Computed values

We ran r²SCAN on KTl$_3$Mo$_2$O$_8$ (P$\bar{3}$m1) and found that its energy above the convex hull is 0.0 meV/atom, its cohesive energy per atom is 4.76 eV per atom, its crystallographic density D$_x$ is 5.98 g cm⁻³ and its energy of formation including the spin-orbit interaction is -1.789 eV per atom. We ran r2SCAN+rVV10 on ZrSnSe4 (Imm2) (at 300 K) and found that its median group velocity of heat-carrying phonons along the direction of highest thermal conductivity is 1.9 km s⁻¹ and its median lifetime of phonons carrying heat along the best-conducting direction is 13 ps.